CaRu2Ge2 (I4/mmm) was studied in PBEsol+DMFT, where its electronic heat capacity coefficient γ equals 4.710 mJ/(mol K²). Within DFT (r2SCAN), NiBi3 with 4/8 of the Ni sublattice occupied by Au and 12/24 of the Bi sublattice by Ga (remark: it fails the test of stability) is found to have a volume change on forming from the elements of -1.81 %, a heat of formation of -0.00450 eV/atom and an energy above competing phases of 0.20 eV/atom. orthorhombic RuZn3 (Pmmm) was studied in PBEsol+DMFT, where its electronic heat capacity coefficient γ equals 9.960 mJ/(mol K²). Sc3Ir2Zn3 (P-62m) was studied in DFT (r2SCAN), where its energy above hull equals 121 meV/atom, its cohesive energy equals 4.46 eV/atom, its states at Fermi level equals 0.78 per eV per atom, its unenhanced Sommerfeld coefficient equals 14.64 mJ/(mol K²), its density equals 8.37 g/cm³ and its formation energy with spin-orbit coupling equals -0.607 eV/atom. monoclinic Sr3Ce2PaN6 (C2/m) was studied in DFT (r2SCAN), where its vibrational entropy (50 K) equals 25 J/(mol K), its vibrational entropy (100 K) equals 95 J/(mol K), its vibrational entropy (200 K) equals 230 J/(mol K), its vibrational entropy (298 K) equals 331 J/(mol K), its vibrational entropy (600 K) equals 528 J/(mol K) and its vibrational entropy (1000 K) equals 678 J/(mol K). orthorhombic Mg2ZnSb2 (Ibam) was studied in DFT (r2SCAN), where its vibrational entropy (50 K) equals 31.5 J/(mol K), its vibrational entropy (100 K) equals 81.5 J/(mol K), its vibrational entropy (200 K) equals 154.5 J/(mol K), its vibrational entropy (298 K) equals 201.5 J/(mol K), its vibrational entropy (600 K) equals 287.0 J/(mol K) and its vibrational entropy (1000 K) equals 350.0 J/(mol K). Within DFT (r2SCAN), hexagonal YIr2B (P6222) is found to have an energy above hull of 101 meV/atom, a cohesive energy of 6.89 eV/atom, a states at Fermi level of 0.52 per eV per atom, an unenhanced Sommerfeld coefficient of 4.88 mJ/(mol K²), a density of 12.82 g/cm³ and a formation energy with spin-orbit coupling of -0.734 eV/atom. Co2Pt3Ni2 (I4mm) was studied in PBEsol+DMFT, where its electronic heat capacity coefficient γ equals 112.56 mJ/(mol K²). The (100) surface of FePdP (P4/nmm) (9.0 Å film) was studied in PBEsol+DMFT, where its electronic heat capacity coefficient γ equals 28.683 mJ/(mol K²). tetragonal Ag3Al (I4/mmm) was studied in DFT (r2SCAN), where its energy above hull equals 36 meV/atom, its cohesive energy equals 3.08 eV/atom, its states at Fermi level equals 0.30 per eV per atom, its unenhanced Sommerfeld coefficient equals 2.84 mJ/(mol K²) and its density equals 8.75 g/cm³. In the lab, Ag3Al (Mn type (cP20), P4332) shows a density of 8.7 g/cm³. Within DFT (r2SCAN), Sc4PtGa12 (Im-3m) is found to have an energy above hull of 14 meV/atom, a cohesive energy of 3.87 eV/atom, a states at Fermi level of 0.19 per eV per atom, an unenhanced Sommerfeld coefficient of 7.8 mJ/(mol K²), a density of 6.95 g/cm³ and a formation energy with spin-orbit coupling of -0.577 eV/atom. Within DFT (r2SCAN), hexagonal BaNi3 (P63/mmc) is found to have an energy above hull of 32 meV/atom, a cohesive energy of 3.98 eV/atom, a states at Fermi level of 0.87 per eV per atom, an unenhanced Sommerfeld coefficient of 8.20 mJ/(mol K²) and a density of 6.78 g/cm³. Mg6RhPt (I4/mmm) was studied in DFT (r2SCAN), where its energy above hull equals 75 meV/atom, its cohesive energy equals 3.08 eV/atom, its states at Fermi level equals 0.33 per eV per atom, its unenhanced Sommerfeld coefficient equals 6.16 mJ/(mol K²), its density equals 4.94 g/cm³ and its formation energy with spin-orbit coupling equals -0.396 eV/atom. hexagonal Ni3CuSn2 (P6/mmm) was studied in PBEsol+DMFT, where its electronic heat capacity coefficient γ equals 7.608 mJ/(mol K²). trigonal Zr2TiC3 (P-3m1) was studied in DFT (r2SCAN), where its energy above hull equals 56 meV/atom, its cohesive energy equals 7.42 eV/atom, its states at Fermi level equals 0.13 per eV per atom, its unenhanced Sommerfeld coefficient equals 1.92 mJ/(mol K²) and its density equals 6.09 g/cm³. Within DFT (r2SCAN), monoclinic Pd3AgAu4 (C2/m) is found to have an energy above hull of 31 meV/atom, a cohesive energy of 3.70 eV/atom, a states at Fermi level of 0.33 per eV per atom, an unenhanced Sommerfeld coefficient of 6.32 mJ/(mol K²), a density of 15.32 g/cm³ and a formation energy with spin-orbit coupling of -0.097 eV/atom. Within PBEsol+DMFT, Heusler TiFe2Al(110) (t_film = 8.1 Å) is found to have an electronic heat capacity coefficient γ of 25.952 mJ/(mol K²). tetragonal Ag4Zn3Al (I4/mmm) was studied in DFT (r2SCAN), where its energy above hull equals 29 meV/atom, its cohesive energy equals 2.46 eV/atom, its states at Fermi level equals 0.23 per eV per atom, its unenhanced Sommerfeld coefficient equals 4.40 mJ/(mol K²) and its density equals 8.67 g/cm³. rhombohedral Ra4GdMn3O12 (R-3m) was studied in r2SCAN+U, where its energy above hull equals 6 meV/atom, its states at Fermi level equals 0.51 per eV per atom, its unenhanced Sommerfeld coefficient equals 24.0 mJ/(mol K²), its density equals 8.07 g/cm³ and its formation energy with spin-orbit coupling equals -2.628 eV/atom. monoclinic KGdGeS4 (P21) was studied in r2SCAN+rVV10, where its vibrational entropy (50 K) equals 28.7 J/(mol K), its vibrational entropy (100 K) equals 81.9 J/(mol K), its vibrational entropy (200 K) equals 168.7 J/(mol K), its vibrational entropy (298 K) equals 229.6 J/(mol K), its vibrational entropy (600 K) equals 345.1 J/(mol K) and its vibrational entropy (1000 K) equals 433.3 J/(mol K). Within DFT (r2SCAN), Pd4Pt3Ag2 (C2/m) is found to have an energy above hull of 68 meV/atom, a cohesive energy of 4.35 eV/atom, a states at Fermi level of 1.31 per eV per atom, an unenhanced Sommerfeld coefficient of 27.90 mJ/(mol K²), a density of 14.6 g/cm³ and a formation energy with spin-orbit coupling of 0.007 eV/atom. hexagonal Zr3PtAl3Ge2 (P-62m) was studied in DFT (r2SCAN), where its energy above hull equals 82 meV/atom, its cohesive energy equals 5.40 eV/atom, its states at Fermi level equals 0.63 per eV per atom, its unenhanced Sommerfeld coefficient equals 13.32 mJ/(mol K²), its density equals 7.29 g/cm³ and its formation energy with spin-orbit coupling equals -0.815 eV/atom. Within DFT (r2SCAN), tetragonal CuCrTeO6 (P42nm) is found to have a vibrational entropy (50 K) of 5.4 J/(mol K), a vibrational entropy (100 K) of 27.9 J/(mol K), a vibrational entropy (200 K) of 90.9 J/(mol K), a vibrational entropy (298 K) of 149.4 J/(mol K), a vibrational entropy (600 K) of 281.7 J/(mol K) and a vibrational entropy (1000 K) of 390.6 J/(mol K). Within DFT (r2SCAN), hexagonal BaHf3N4 (P63/mmc) is found to have an energy above hull of 64 meV/atom, a cohesive energy of 6.72 eV/atom, a states at Fermi level of 0.25 per eV per atom, an unenhanced Sommerfeld coefficient of 4.80 mJ/(mol K²), a density of 11.24 g/cm³ and a formation energy with spin-orbit coupling of -1.678 eV/atom.